Computed values

With r2SCAN, we obtain for Ba3FeWN5 [C2/m] a volume of the conventional unit cell (Z = 4) of 739.6 Å³.
Calculations on O<sub>4</sub>RhSb [I4<sub>1</sub>md, #109] with r2SCAN yield a unit cell volume of 268.5 Å³, a number of atoms in the cell of 24 and a volume per atom of 11.19 Å³.
Calculations on GaLiO<sub>4</sub>Zn<sub>2</sub> [Pmn2<sub>1</sub>, #31] with HSE06 yield a unit cell volume (Z = 2) of 182.1 Å³.
Calculations on CoPd<sub>2</sub>Pt<sub>2</sub> [P2/m, #10] with r2SCAN yield a unit-cell volume (Z = 2) of 145.4 Å³ and a volume per atom of 14.54 Å³.